DFT results

| Crystal | Functional | Free energy of segregation to grain boundaries [eV] | Segregation energy at the deepest site [eV] | Volume added per dissolved atom [Å³] |
|---|---|---|---|---|
| In in the Cu matrix (T = 550 K) | r2SCAN | -0.578 | -0.925 | 9.81 |
| Cr in the Al matrix (T = 850 K) | r2SCAN | -0.016 | -0.170 | -3.418 |
| Ir in the W matrix (T = 600 K) | r2SCAN | -1.777 | -2.347 | -1.354 |